Simulation summary

* Sn5S4Se (R-3m, no. 166): r²SCAN cell volume V (hexagonal axes) 751.0 Å³, number of formula units Z 3
* B5CN4 (I-4): PBEsol conventional cell volume 120.6 Å³, number of formula units Z 2
* C4H11NO2Te (Pmn21, no. 31): HSE06+D3 conventional cell volume (38 atoms) 359.4 Å³
* Ba2ZnTeO6 (Fm-3m, no. 225): SevenNet-0 (machine-learned potential) volume of the unit cell 563.8 Å³, number of atoms in the cell 40, volume per atom 14.09 Å³
* K2SCl6 (Fm-3m, no. 225): MS0 volume of the conventional unit cell (Z = 4) 942.6 Å³
* PbHgS2 (Fd-3m, no. 227): r2SCAN+rVV10 unit cell volume 1489 Å³, number of atoms in the cell 64, volume per atom 23.27 Å³
* Heusler Pd2TiSn (Fm-3m, no. 225): r²SCAN unit-cell volume (Z = 4) 264.3 Å³
* Sr2CoN2 (I4/mmm): r²SCAN unit cell volume (Z = 2) 185.5 Å³
* K2HgTe (Fm-3m, no. 225): r²SCAN unit cell volume 570.7 Å³, number of atoms in the cell 16
* MgAl2SnN4 (Pc, no. 7): r2SCAN+rVV10 unit cell volume (16 atoms) 191.0 Å³
* HfZr3Sb2P2 (P3m1, no. 156): HSE06 unit cell volume 166.5 Å³, number of formula units Z 1
* PtPdNi2Si2Ge2 (Pm, no. 6): MACE-MPA-0 (machine-learned potential) unit cell volume (8 atoms) 114.8 Å³
* C6H18B3Cl6N3Ge3 (R3c, no. 161): rVV10 unit cell volume (hexagonal axes, 234 atoms) 3024 Å³, volume per atom 12.92 Å³
* Ga2BiSbO8 (Cmmm, no. 65): r²SCAN cell volume (Z = 2) 269.6 Å³, volume per atom 11.23 Å³
* CuCrAsCl (R3m, no. 160): PBE conventional cell volume (hexagonal axes) 229.3 Å³, number of atoms in the cell 12, volume per atom 19.11 Å³
* Rb2MoOCl5 (I4mm): r²SCAN cell volume V (18 atoms) 491.6 Å³
* CuPt-ordered InAlP2 (R3m): PET-OMat-S+D3(BJ) (machine-learned potential) unit cell volume (hexagonal axes) 273.0 Å³, number of atoms in the cell 12, volume per atom 22.75 Å³
* HfZrSe2S2 (P3m1, no. 156): r2SCAN+rVV10 cell volume V 144.0 Å³, number of atoms in the cell 6, volume per atom 24.00 Å³
* LiNbO3-type zinc metatitanate (R3c, no. 161): HSE06 cell volume V (hexagonal axes) 307.9 Å³, number of atoms in the cell 30
* Sc2IrCo (Fm-3m): r²SCAN volume of the unit cell 260.0 Å³, number of atoms in the cell 16
* Co2Si (Fm-3m): r²SCAN cell volume 142.2 Å³, number of formula units Z 4
* Li7BaZn2 (R3m, no. 160): r²SCAN volume of the unit cell (hexagonal axes, 30 atoms) 672.0 Å³
* Co2HfGe (Fm-3m): r²SCAN unit cell volume (16 atoms) 215.7 Å³, volume per atom 13.48 Å³
* InGa2Al3N6 (P3m1, no. 156): PET-OMat-S (machine-learned potential) cell volume (12 atoms) 142.2 Å³, volume per atom 11.85 Å³
* Ge2Si5C (Pmm2): GFN1-xTB (tight binding) volume of the conventional unit cell 158.0 Å³, number of atoms in the cell 8
* In3Cu5O4 (Cm, no. 8): PBE cell volume V (24 atoms) 397.4 Å³
* MoNiRu (P-6m2): PBEsol cell volume V (Z = 1) 39.59 Å³, volume per atom 13.20 Å³
* ZrCuSiP (P4/nmm): PET-OMAD-S (machine-learned potential) conventional cell volume (Z = 2) 118.5 Å³
* TaNb3Pt (Cmmm, no. 65): r²SCAN conventional cell volume (20 atoms) 348.0 Å³, volume per atom 17.40 Å³
* Mg2Ge2P3As (C2): r²SCAN unit cell volume 362.7 Å³, number of atoms in the cell 16
* Fe2PtNi (Pmm2, no. 25): EAM (force field) conventional cell volume 140.9 Å³, number of atoms in the cell 12
* rock-salt RbI (Fm-3m): PBEsol cell volume (8 atoms) 388.9 Å³, volume per atom 48.61 Å³